Computed values

Formula & Space group & Theory & Result \\
\hline
Ag$_2$CuP$_2$O$_7$ & C2/c, no. 15 & r2SCAN+U & P-site V$_{zz}$ 5.37 ×10²¹ V/m²; quadrupole asymmetry parameter for phosphorus 0.46 \\
Pt$_6$Cu$_5$Si & Immm, no. 71 & r2SCAN & Si-site V$_{zz}$ -0.97 ×10²¹ V/m²; quadrupole asymmetry parameter for silicon 0.32 \\
Pd2CrSe2 & Ibam & r2SCAN & Cr-site V$_{zz}$ -1.91 ×10²¹ V/m²; quadrupole asymmetry parameter for chromium 0.99; Cr quadrupolar coupling constant C$_Q$ (absolute value) 6.92 MHz; highest NQR transition frequency for Cr 3.98 MHz; Se-site V$_{zz}$ 10.6 ×10²¹ V/m²; quadrupole asymmetry parameter for selenium 0.38 \\
NaTlBr2 & R-3m & r2SCAN+rVV10 & Br-site V$_{zz}$ 2.02 ×10²¹ V/m²; quadrupole asymmetry parameter for bromine 0.00; Br quadrupolar coupling constant C$_Q$ (absolute value) 15.1 MHz; highest NQR transition frequency for Br 7.56 MHz \\